DFT results

| Compound | Space group | System | Theory | Remark | Transverse speed of sound in a polycrystal [km/s] | Elastic Debye temperature [K] |
|---|---|---|---|---|---|---|
| NbTe3Se8 | C2/m, monoclinic | - | rVV10 | - | 1.749 | 192.5 |
| LiO2Cl | C2/c | - | DFT-PBEsol | - | 2.279 | 332.1 |
| Nb4Ta3Hf | I41/amd, tetragonal | - | PET-OMat-S (machine-learned potential) | - | 1.270 | 162.1 |
| Nb2RuCo3 | P63/mmc | - | DFT-PBEsol | - | 3.197 | 454.5 |
| ZrRhPdPt | Pmmm | - | DFT-PBEsol | - | 2.876 | 383.6 |
| FeMnO3 | R3, rhombohedral | - | DFT-PBEsol | - | 3.429 | 539.0 |
| K4Pb2BiSb3 | Cm | - | PET-MAD-S 1.6 (machine-learned potential) | - | 1.192 | 112.8 |
| Fe2NiB3 | R32 | on the lattice of Fe2RuB3 | DFT-r2SCAN | - | 3.410 | 551.0 |
| PdPtRuTa | Pmmm, orthorhombic | - | DFT-PBEsol | - | 2.978 | 402.6 |
| Pd2TlRbCs2S4 | Cm, monoclinic | - | DFT-PBEsol | - | 1.221 | 136.8 |
| GaCr7 | I4/mmm, tetragonal | - | DFT-PBEsol | doubtful | 3.833 | 554.0 |
| HgCaF4 | P4/mmm, tetragonal | - | DFT-PBEsol | - | 1.989 | 278.6 |